Computed values

| formula | symmetry | method | cell volume V [Å³] | number of atoms in the cell | volume per atom [Å³] |
|---|---|---|---|---|---|
| monoclinic SnPbGe$_{10}$S$_{2}$Se$_{10}$ | Cm | PET-OMAD-S (machine-learned potential) | 1084 | 48 | 22.58 |